{"compound": "PuZn3Rb2F12", "space_group": "R-3m", "method": "r2SCAN shifted to the HSE06 gap", "refractive index at 589 nm (E ⊥ c)": 1.54, "refractive index along the c axis at 589 nm": 1.52}
{"compound": "SnCaLi2Br6", "space_group": "R3", "method": "r2SCAN+rVV10 shifted to the HSE06 gap", "refractive index at 589 nm (E ⊥ c)": 2.09, "refractive index along the c axis at 589 nm": 2.05}